DFT results

According to HSE06, Ba3CaTe2Se2 [Imm2] has a unit cell volume of 1197 Å³ and a number of formula units Z of 4.

According to MEAM (force field), Fe₂Co₃Ni₃ [Pmmm] has a unit cell volume (Z = 1) of 90.16 Å³.